DFT results

O6 Se2 Sn1 [#14], +2.4% biaxial strain in the (100) plane, other dimensions held by HSE -> minimum optical phonon frequency ω_min at the Γ point (imaginary modes negative) 38.57 cm^-1
Li2Pb2NpO6 (lithium lead neptunium oxide) [#147] by r2SCAN+rVV10 -> formation energy from the elements -2.18 eV atom⁻¹
LaMg2Ge2 (lanthanum magnesium germanide) [#139] by r²SCAN -> average La Bader charge 1.43 e, average Mg Bader charge 1.49 e, average Ge Bader charge -2.21 e
Cd8Te7Se [F-43m], Se on Cd's site, site 16e at 0.13 0.13 0.13, in the growth that favours it most by r2SCAN+rVV10 with HSE06 band edges (remark: further charges may be stable) -> formation energy (E_F = E_g/2) 1.83 eV
cubic ScAl3 (100)/tetragonal BaSrTi2O6 (110) [perovskite (100)] stack by r2SCAN+rVV10 with HSE06 band edges (remark: this method failed a lab check: a barrier's change between two metals on one substrate) -> n-type barrier height 0.15 eV, p-type barrier height 3.15 eV
NaCl-type TbTe (100)/cubic InAs (100) by r2SCAN+rVV10 (remark: this method failed a lab check: work of separation) -> interfacial work of separation 0.986 J/m2
Cm6WO12 [R-3] by r²SCAN -> m* of holes parallel to the (001) plane 10 m₀, effective mass of holes in the c direction 6.8 m₀
Na2Ga2GeS6 [Fdd2] by r2SCAN shifted to the HSE06 gap -> long-wavelength refractive index 2.12, electronic part of the relative permittivity (ε_el) 4.49, real part of the complex refractive index at 589 nm 2.20, birefringence Δn at long wavelengths 0.019, refractive-index anisotropy at 589 nm 0.022, constringence 19